{"formula": "Ba₂Ag₅Zn₃", "sg": "P-4m2", "xc": "r2SCAN", "states at the Fermi level [per eV per atom]": 0.35}
{"formula": "Cr₄SnGeN₂", "sg": "P-6m2", "xc": "r2SCAN", "states at the Fermi level [per eV per atom]": 0.13}
{"formula": "Zr₁₁Os₄", "sg": "Fm-3m", "xc": "r2SCAN", "states at the Fermi level [per eV per atom]": 0.80}
{"formula": "Sc5Mg2Pt2In", "sg": "P4/mbm", "xc": "r2SCAN", "states at the Fermi level [per eV per atom]": 0.73}
{"formula": "Y6AuIn5", "sg": "Cmmm", "xc": "r2SCAN", "states at the Fermi level [per eV per atom]": 0.68}
{"formula": "BaMgAg₂In₂", "sg": "P-3m1", "xc": "r2SCAN", "states at the Fermi level [per eV per atom]": 0.45}
{"formula": "Eu₂CuS₃", "sg": "Pnma", "xc": "r2SCAN", "states at the Fermi level [per eV per atom]": 1.13}
{"formula": "Y₂Ir₃Si", "sg": "R-3m", "xc": "r2SCAN", "states at the Fermi level [per eV per atom]": 0.56}